DFT results

MoO3-II (P21/m) was studied in rVV10, where its volume of the unit cell (8 atoms) equals 103.3 Å³.